r2SCAN+rVV10, with independent particles run on hexagonal Zr10In3Bi3 (space group P-62m), gap: HSE06 finished: layer thickness d (OD = 3, λ = 193 nm) = 48 nm, thin-film refractive index (n) at λ = 193 nm = 1.87, film extinction coefficient at 193 nm = 2.23